First-principles data

crystal, space group, functional, result
Ti2TaWCo8Ni4, "Fmm2, no. 42", EAM (force field), cell volume V 787.4 Å³; number of formula units Z 4; volume per atom 12.30 Å³
RbZnAs, "P63/mmc, no. 194", PET-MAD-S 1.6+D3(BJ) (machine-learned potential), cell volume V (6 atoms) 165.7 Å³
K2SnCl2I4, "C2/m, no. 12", rev-vdW-DF2, cell volume V 666.6 Å³; number of formula units Z 2
NbO3, "P21/m, no. 11", rev-vdW-DF2, cell volume V 82.70 Å³; number of formula units Z 2
Cs5Co2F12, "R3m, no. 160", r2SCAN+U, cell volume V (hexagonal axes) 1159 Å³; number of atoms in the cell 57; volume per atom 20.34 Å³
Ga2Te5, "Cmc21, no. 36", r2SCAN+rVV10, cell volume V (Z = 4) 906.1 Å³
Ge5SiN8, "R-3m, no. 166", DFT (LDA), cell volume V (hexagonal axes) 392.9 Å³; number of formula units Z 3
NaInS2, I-42d, PET-OMAD-S (machine-learned potential), cell volume V (16 atoms) 420.9 Å³